formula, symmetry, method, remark, bulk over shear modulus, longitudinal sound speed [km/s], transverse sound speed [km/s], mean sound speed [km/s], Debye temperature [K], minimum lattice thermal conductivity [W/(m K)]
Au₂BaLa, Pmn2₁, DFT-r2SCAN, "metallic, and in good metals electrons carry most of the heat", 3.08, 2.75, 1.31, 1.47, 141, 0.31
AsLiO₅Ti, Pnma, DFT-r2SCAN, -, 1.87, 6.77, 3.78, 4.21, 555, 1.6
AuGa₄Rh₅, P4/mmm, DFT-r2SCAN, "metallic, and in good metals electrons carry most of the heat", 2.54, 5.14, 2.61, 2.93, 362, 0.99
Na₂PtS₂, Cmc2₁, DFT-r2SCAN, -, 2.41, 3.73, 1.93, 2.16, 237, 0.57